At the r²SCAN level, ZnGa2STe2Se (space group P1) shows a unit cell volume (Z = 1) of 187.4 Å³.
At the r²SCAN level, Sr2P (space group Pnnm) shows a volume of the unit cell of 234.9 Å³ and a number of formula units Z of 2.
At the r²SCAN level, CsTmO2 (space group R-3m) shows a volume of the unit cell (hexagonal axes) of 213.5 Å³ and a number of atoms in the cell of 12.
At the r2SCAN+rVV10 level, SnSe (space group Ama2) shows a unit cell volume of 215.6 Å³ and a number of atoms in the cell of 8.
According to MACE-MPA-0 (machine-learned potential), CoPt3Si8 (space group Pmmm) has a conventional cell volume (12 atoms) of 186.6 Å³.
At the GGA-PBEsol level, CoAuInSb (space group P2/m) shows a unit cell volume (8 atoms) of 154.5 Å³ and a volume per atom of 19.31 Å³.
At the r²SCAN level, InGaAl2N4 (space group P3m1) shows a unit cell volume (8 atoms) of 95.05 Å³.
At the r²SCAN level, Ti4Rh3Cu4 (space group Immm) shows a conventional cell volume (22 atoms) of 302.9 Å³.
At the r²SCAN level, TlPt2S3 (space group P-3m1) shows a unit cell volume of 268.1 Å³, a number of atoms in the cell of 12 and a volume per atom of 22.34 Å³.
According to GGA-PBEsol, MnRhPtSn (space group F-43m) has a conventional cell volume (Z = 4) of 248.0 Å³.
At the HSE level, Ba2LaO3F (space group P4/nmm) shows a unit cell volume of 290.4 Å³ and a number of formula units Z of 2.
At the r2SCAN+rVV10 level, LiMnSe2 (space group P3m1) shows a conventional cell volume of 94.24 Å³, a number of atoms in the cell of 4 and a volume per atom of 23.56 Å³.
At the GGA-PBEsol level, Co3Si2 (space group R-3m) shows a unit cell volume (hexagonal axes, Z = 6) of 345.9 Å³ and a volume per atom of 11.53 Å³.
According to SevenNet-0 (machine-learned potential), Mo5Al (space group C2/m) has a volume of the unit cell (12 atoms) of 190.1 Å³.
According to PET-OMat-S (machine-learned potential), Ga4NSbPAs (space group I-4) has a cell volume (16 atoms) of 329.7 Å³.
According to r²SCAN, WSi (space group P213) has a unit cell volume (8 atoms) of 115.0 Å³.
At the SCAN+rVV10 level, Fr2CsBiH2F4 (space group I4/mmm) shows a conventional cell volume (Z = 2) of 500.2 Å³.
According to r²SCAN, MgSiO3 (space group C2/m) has a unit-cell volume of 198.7 Å³ and a number of formula units Z of 4.
According to PET-OMAD-S (machine-learned potential), Cd3SnSeTe3 (space group P4/mmm) has a unit cell volume (8 atoms) of 214.5 Å³ and a volume per atom of 26.81 Å³.
According to SevenNet-l3i5+D3(BJ) (machine-learned potential), SiH (space group R-3m) has a conventional cell volume (hexagonal axes) of 171.7 Å³ and a number of formula units Z of 6.
According to r²SCAN, Sc4SbS2 (space group Cmcm) has a unit cell volume of 571.5 Å³ and a number of atoms in the cell of 28.
According to optB88-vdW, Os6AlSi (space group P4/mmm) has a unit-cell volume (8 atoms) of 114.7 Å³.
According to r²SCAN, Ti11Ta9Ge6C16As2 (space group R-3m) has a cell volume V (hexagonal axes) of 1665 Å³ and a number of atoms in the cell of 132.
According to r2SCAN+rVV10, RbTmBr4 (space group C2/c) has a volume of the conventional unit cell (Z = 4) of 1035 Å³.